First-principles data

| compound | symmetry | theory | result |
|---|---|---|---|
| C18H13Cl2N3OS | No. 2 | r2SCAN+SOC | valence-band spin splitting 0.00 meV; valence-band linear Rashba/Dresselhaus spin-splitting coefficient 0.00 eV Å; CB spin splitting 0.00 meV; conduction band spin splitting parameter αc 0.00 eV Å |
| C15H9NO2 | No. 2 | r2SCAN+SOC | valence-band spin splitting 0.00 meV; valence-band linear Rashba/Dresselhaus spin-splitting coefficient 0.00 eV Å; CB spin splitting 0.00 meV; conduction band spin splitting parameter αc 0.00 eV Å |
| Mg2SeBr2 | No. 166 | r2SCAN+SOC | valence-band spin splitting 0.00 meV; valence-band linear Rashba/Dresselhaus spin-splitting coefficient 0.00 eV Å; CB spin splitting 0.00 meV; conduction band spin splitting parameter αc 0.00 eV Å |
| AlAsS4 | P222 | r2SCAN+SOC | valence-band spin splitting 0.00 meV; CB spin splitting 0.00 meV |